* monoclinic AgCu2O4 (P21/c, No. 14): r2SCAN meta-GGA modulus of rigidity (G) 38 GPa, E-modulus 99 GPa
* cubic Fe3InO6 (Ia-3, No. 206): r²SCAN+U modulus of rigidity (G) 74 GPa, E-modulus 198 GPa